First-principles data

According to r²SCAN, orthorhombic BaCuSn₂ [Cmcm, No. 63] has a dimensionless electron–phonon coupling (EPC) strength λ of 0.47, a share of the total EPC constant due to the three lowest-frequency phonon branches of 31 %, a Tc of 0.50 K, a Tc (anisotropic) of 0.55 K, a superconducting transition temperature from the McMillan formula of 0.56 K and a Tc^AD of 0.57 K. At the r2SCAN+U level, monoclinic MnAl₂Sb₂(PO₄)₆ [P2₁/c, No. 14] shows an effective valence band density of states (300 K) of 7.8e+19 per cm³, a VB1–VB2 splitting in the spin channel of the VBM of 0.04 eV and a depth of the opposite-spin valence-band top below the VBM of 0.39 eV. At the r²SCAN level, tetragonal RhAsO₄ [I4₁md, No. 109] shows a dNN(As–O) of 1.80 Å and a dNN(Rh–O) of 1.96 Å. At the r²SCAN level, orthorhombic ordered Ba₀.₅Ca₀.₅O [Pnma, No. 62] (temperature: 600 K) shows a median mean free path of heat carriers of 9.1 nm, a median group speed of heat-conducting phonon modes of 2.5 km s⁻¹ and a median τph (heat carriers) of 3.3 ps. According to r²SCAN, HoMoC2 [Pnma] has an average interband dielectric loss factor ε″ over the 800–2500 nm band of 25. At the r²SCAN level, the (10-10) surface of LaPt2In [P63/mmc] (ending in 2 In over LaPt2) shows a WF of 3.9 eV. At the r²SCAN level, monoclinic La₂Co₂Zn₃ [C2/m, No. 12] shows a La 5d contribution to N(EF) in states per eV per La atom of 0.68, a La 4f contribution to N(EF) in states per eV per La atom of 0.084, a Co 3d contribution to N(EF) in states per eV per Co atom of 0.71 and a Zn 3d contribution to N(EF) in states per eV per Zn atom of 0.008. According to HSE06, ErS2 [P21/c] (remark: 4f levels left out) has a calculated band gap of 1.1 eV.